Computed values

* Zr3Ti2Zn (space group P4/mmm, tetragonal): DFT (LDA) DOS within ~0.2 eV of E_F 1.183 states/eV per atom
* HfZr2NbN4 (space group P4/mmm), (110) surface, 4.5 Å film: r2SCAN+D3(BJ)-ATM DOS within ~0.2 eV of E_F 0.503 states/eV per atom